Al4GaN3As2 [P1]
functional: r²SCAN
conventional cell volume: 145.4 Å³
number of atoms in the cell: 10

MgAl3Si6 (magnesium aluminum silicide) [Pmma]
functional: r²SCAN
unit cell volume: 381.2 Å³
number of formula units Z: 2